DFT results

Compound & Symmetry & Functional & Remark & Result \\
\hline
amorphous InSnO$_x$ (In:Sn = 75:25) & - & r2SCAN+rVV10 & a learned potential made the glass & mean Born charge (In) 3.30 e; mean Born charge (O) -2.13 e; mean Born charge (Sn) 3.97 e \\
La$_6$CoRuIn$_2$ & Fm$\bar{3}$m & r²SCAN & - & electrons per atom (filled shells, Ru 4d) 7.3; band centre from the Fermi level (filled shells, Ru 4d) -2.86 eV; electrons per atom (filled shells, In 5s) 1.3; band centre from the Fermi level (filled shells, In 5s) -4.82 eV; electrons per atom (filled shells, In 5p) 2.4; band centre from the Fermi level (filled shells, In 5p) -0.81 eV \\
L11 AgSbTe$_2$ & - & r2SCAN + SOC & The undoped crystal's own electrons and holes change the coefficient by 10 μV/K or more up to 10²¹ per cm³ at 300 K, up to 10²¹ at 600 K and up to 10²¹ at 900 K, and the second set's often at heavier doping and lower temperature too. Those values hang on the overlap, and on giving electrons and holes the same relaxation time. r2SCAN can close a real gap. HSE06 gives these bands no gap & undoped conductivity over relaxation time (300 K) 150 ×10¹⁸ per Ω m s; undoped conductivity over relaxation time (600 K) 160 ×10¹⁸ per Ω m s; undoped conductivity over relaxation time (900 K) 170 ×10¹⁸ per Ω m s \\
Nb$_2$WMo$_2$ & I4/mmm & PET-OMat-S (machine-learned potential) & - & lowest optical phonon at the zone centre (negative if imaginary) 103.0 cm⁻¹ \\